- scheelite-type KTcO₄ (110) surface (I4₁/a), terminated by O over O, from the bulk band edges: HSE06 surface electron affinity 3.99 eV